Calculated properties

UReC$_2$ (Pnma, no. 62) | r²SCAN | electronic density of states at the Fermi level N(E$_F$) 0.48 per eV per atom
Hf$_2$Pd$_3$ (C2/m, no. 12) | r²SCAN | density of states at the Fermi level with spin-orbit coupling 0.44 per eV per atom
strontium disulfate (P$\bar{1}$, no. 2) | r²SCAN | average on-site force constant of Sr 118 N/m | average on-site force constant of S 1273 N/m | average on-site force constant of O 389 N/m
CuAlSnS4 (Imma), electrons | HSE06 with spin–orbit coupling | absolute Seebeck coefficient S(T = 600 K) at doping level N = 1e+18 cm⁻³ -559 μV/K | absolute Seebeck coefficient S(T = 600 K) at doping level N = 1e+19 cm⁻³ -361 μV/K | absolute Seebeck coefficient S(T = 600 K) at doping level N = 1e+20 cm⁻³ -171 μV/K | absolute Seebeck coefficient S(T = 600 K) at doping level N = 1e+21 cm⁻³ -48 μV/K
TaZnAl$_2$ (P4/mmm, no. 123) | optB88-vdW (remark: doubtful: it includes the strain energy of another functional's geometry) | enthalpy of formation -0.15 eV atom⁻¹
ZnBrCl (Pmm2, no. 25) | HSE | calculated E$_g$ (1L) 4.79 eV
Ga$_3$Al$_5$ (Fmmm, no. 69) | r²SCAN | bare conduction-electron plasma energy E$_p$ 12.08 eV | minimum principal-axis bare plasma energy ħω_p,min 11.90 eV | position of the lowest plasmon resonance 14.94 eV | Q$_{LSP}$ (−ε′/ε″) at 633 nm 2.5 | opaque-surface solar absorptance α$_{sol}$ 8 % | visible light transmittance of a 10 nm film 7 %
Ni$_5$Al$_3$ (Cmmm, no. 65), neutral Ni vacancy ($\mathrm{V_{Ni}}$), Ni-rich environment, lattice site 4h, frac. coords 0.28 0 0.5 | r²SCAN | energy of formation with atoms fixed at their unrelaxed positions 1.73 eV | ΔM$_{tot}$ 0.0 μ_B
CuTeSe$_2$ (Cm, no. 8) | r2SCAN+rVV10 | calculated electronic band gap E$_g$ with SOC included 0.00 eV
CeNiCd (P$\bar{6}$2m, no. 189) | HSE12s | calculated band gap E$_g$ 0.00 eV
AgCuZnSnSe$_4$ (I$\bar{4}$, no. 82) | PET-OMat-S (machine-learned potential) | lowest q = 0 optical phonon frequency ν$_{opt}$ (minus sign if imaginary) 40.75 cm-1
TiGe$_2$O$_6$ (C2/c, no. 15), T/K = 600 | r²SCAN | percentage ratio of third-order to harmonic forces under classical thermal sampling 20 | percentage contribution of four-phonon processes to the scattering of heat-carrying phonons 42 | percentage contribution of tunneling to thermal conductivity 40
Ba3SrNb2O9 (P63/m) | r²SCAN | rms displacement of Ba along c at 298 K 0.134 angstrom | root-mean-square displacement of barium perpendicular to the c axis at 298 K 0.101 angstrom | rms displacement of Sr along c at 298 K 0.075 angstrom | root-mean-square displacement of strontium perpendicular to the c axis at 298 K 0.087 angstrom | rms displacement of Nb along c at 298 K 0.090 angstrom | root-mean-square displacement of niobium perpendicular to the c axis at 298 K 0.082 angstrom
PaCo$_3$ (Pm$\bar{3}$m, no. 221) | OFR2 | enthalpy of formation -0.29 eV atom⁻¹
Sc$_2$Se$_2$S (C2/m, no. 12) | r²SCAN | average linear thermal expansion coefficient at 1000 K 13.2 ×10⁻⁶ K⁻¹ | average linear thermal expansion coefficient at 1300 K 13.2 ×10⁻⁶ K⁻¹
La$_2$Pt$_2$Te (P4/mbm, no. 127) | r2SCAN+rVV10 | average Bader charge of La 1.60 e | average Bader charge of Pt -1.24 e | average Bader charge of Te -0.73 e
CoPd$_8$ (I4/mmm, no. 139) | r²SCAN | enthalpy of formation -0.02 eV atom⁻¹
Ag$_3$LaGa$_2$O$_6$ (C2/m, no. 12), +2% axial strain in the [100] direction | PET-OMat-S (machine-learned potential) | mean atomic volume 14.7 Å^3/atom
LaIr$_6$Ge$_4$ (P$\bar{6}$m2, no. 187) | r²SCAN | absorption cross section per unit volume of a small sphere in water from 400 to 700 nm 11 μm²/μm³ | absorption cross section per unit volume of a small sphere in water from 700 to 1350 nm 4.7 μm²/μm³
ZnInMoF$_6$ (P312, no. 149), T/K = 300 | r2SCAN+U | phonon thermal conductivity in the a direction inside one 100 nm grain 1.1 W m⁻¹ K⁻¹ | b-axis lattice thermal conductivity of a single 100 nm grain 1.1 W m⁻¹ K⁻¹ | intragranular κ$_{lat}$ along the c axis (grain size 100 nm) 0.46 W m⁻¹ K⁻¹
C$_{16}$H$_{18}$Cl$_2$O$_2$Sn (P$\bar{1}$, no. 2) | r2SCAN+rVV10 | distance between the nearest hydrogen and carbon atoms 1.08 angstrom | distance between the nearest carbon and oxygen atoms 1.37 angstrom | C–C nearest-neighbor distance 1.39 angstrom | distance between the nearest tin and carbon atoms 2.15 angstrom | distance between the nearest tin and chlorine atoms 2.41 angstrom
CsU$_2$O$_4$F$_5$ (Cmcm, no. 63) | HSE | calculated band gap E$_g$ 4.98 eV
Ca2PdO4 (Pbam), interstitial Ca, in equilibrium with the phases into which the crystal would decompose | r2SCAN with HSE06 band edges (remark: further charges may be stable) | defect formation energy at the valence band maximum (q = 0) 3.94 eV
TaMoReSe$_6$ (Cm, no. 8), nanosheet, 1L | PET-OMAD-S+D3(BJ) (machine-learned potential) | enthalpy of formation -0.45 eV atom⁻¹
triiron aluminide (P2/m, no. 10) | r²SCAN | bare conduction-electron plasma energy E$_p$ 5.68 eV | minimum principal-axis bare plasma energy ħω_p,min 5.41 eV | position of the lowest plasmon resonance 16.88 eV | Q$_{LSP}$ (−ε′/ε″) at 633 nm 0.20 | opaque-surface solar absorptance α$_{sol}$ 38 % | visible light transmittance of a 10 nm film 25 %
SrPdZn (P$\bar{6}$m2, no. 187) | AM05 | enthalpy of formation -0.45 eV atom⁻¹
Eu$_5$Cr$_2$O$_{12}$ (C2/m, no. 12) | r²SCAN | electronic density of states at the Fermi level N(E$_F$) 0.27 per eV per atom
C$_{14}$H$_{14}$MnN$_4$O$_4$ (Iba2, no. 45) | HSE | calculated direct band gap 3.57 eV
ZnAl$_4$O$_7$ (C2/c, no. 15), T/K = 300 | r²SCAN | frequency at which the normalised accumulated lattice thermal conductivity for 100 nm crystallites reaches 50% 119 cm-1 | frequency at which the normalised accumulated lattice thermal conductivity for 100 nm crystallites reaches 90% 454 cm-1
PdTiF$_6$ (R$\bar{3}$, no. 148) | r²SCAN | average Bader charge of Pd 1.43 e | average Bader charge of Ti 2.55 e | average Bader charge of F -0.66 e
La3Pd4Al4 (I-43m) | r²SCAN | free-carrier plasma frequency 2.56 eV | root mean square (RMS) electron velocity on the Fermi surface 2.10 ×10⁵ m/s | product of resistivity and mean free path 18.4 ×10⁻¹⁶ Ω m²
CsTl$_2$AgCl$_4$ (Cmcm, no. 63) | r2SCAN+rVV10 | c-axis hole effective mass 0.77 m0 | hole effective mass along [100] 1.2 m0 | hole mass along the b-axis 7.5 m0